Simulation summary

| Formula | Space group | System | Functional | Formation energy ΔEf with the Fermi level at the center of the bandgap [eV] |
|---|---|---|---|---|
| SrMg2As2 | P-3m1 | O on As's site, in the growth that favours it most | r2SCAN+rVV10 with HSE06 band edges | 1.87 |